{"formula": "BeHg4Te5", "sg": "I-4", "xc": "r²SCAN", "remark": "doubtful: the gap is so narrow that the bands may be inverted", "electron effective mass m* [mₑ]": 0.02}
{"formula": "LiSr6Ru2O12", "sg": "C2/m", "xc": "r²SCAN", "number of electrons in occupied 4d states per Ru atom": 5.5, "band center ε_4d − E_F of occupied Ru states [eV]": -4.56, "number of electrons in occupied 2p states per O atom": 5.1, "band center ε_2p − E_F of occupied O states [eV]": -2.34}
{"formula": "Hf3GeN2", "sg": "P6_3/mmc", "xc": "r²SCAN", "unscreened Drude plasma energy [eV]": 4.46, "minimum Drude plasma frequency over polarization directions [eV]": 4.32, "lowest plasmon energy ħω_pl [eV]": 19.01, "−ε_1/ε_2 at 633 nm": 0.45, "opaque-surface solar absorptance α_sol [%]": 34, "visible transmittance T_vis at a film thickness of 10 nm [%]": 16}
{"formula": "MgMoO4·H2O", "sg": "P-1", "xc": "r²SCAN", "bulk modulus B [GPa]": 54}
{"formula": "Ca3LaMg8", "sg": "R3m", "xc": "r²SCAN", "ħω_ph at 50% of cumulative ρ(77 K) [meV]": 12}
{"formula": "ZnGa2Se4", "sg": "P-42m", "xc": "HISS", "lowest optical phonon frequency at Γ (imaginary shown as negative) [cm⁻¹]": 81.71}
{"formula": "ZrMn3Pd12", "sg": "P4/mmm", "xc": "r²SCAN", "formation enthalpy [eV/atom]": -0.49}
{"formula": "In3Al2Sb2As3", "sg": "R3m", "case": "-1% uniaxial strain along [1-100]", "xc": "HSE", "computed lowest direct band-gap energy E_dir [eV]": 0.186, "E_strain [meV/atom]": 0.826, "uniaxial normal stress (compression negative) [GPa]": -0.871}
{"formula": "ordered In0.875Al0.125As", "sg": "F-43m", "case": "point defect Sn_In, site 4a at 0 0 0", "xc": "HSE", "remark": "further charges may be stable", "charge-state transition level (+/0) referenced to the VBM [eV]": 0.69, "charge-state transition level (+/0) under the CBM [eV]": 0.00}
{"formula": "TlAgF4", "sg": "Cmmm", "xc": "r2SCAN shifted to the HSE06 gap", "computed absorption onset relative to the band gap [eV]": 0.09, "direct absorption onset at α = 10 μm⁻¹ [eV]": 2.47, "α_dir(589 nm) [per μm]": 6.8, "maximum theoretical PV efficiency for a 0.5-micrometer-thick absorber (direct absorption only) [%]": 29.7}
{"formula": "FeNi5Zn2", "sg": "I4/mmm", "xc": "r²SCAN", "largest on-site spin moment (sphere-integrated) [μ_B]": 3.15}
{"formula": "C6H8MnO4", "sg": "C2/c", "xc": "r2SCAN+rVV10", "electric field gradient V_zz at Mn [×10²¹ V/m²]": -3.81, "EFG asymmetry parameter η at the Mn site": 0.28, "Mn quadrupolar coupling constant C_Q (absolute value) [MHz]": 30.4, "highest-frequency Mn NQR line [MHz]": 8.99}